Calculations on CaW2Al4 (I4/mmm) with derived from Eliashberg theory (on r2SCAN's linear response, with PBEsol's spin-orbit correction) yield a depairing current density without defects of 0.00 MA/cm².